{"compound": "rubidium potassium hydride (Rb₄KH₅)", "space_group": "R3̄m", "method": "PBEsol", "unit cell volume (hexagonal axes) [Å³]": 755.7, "number of formula units Z": 3}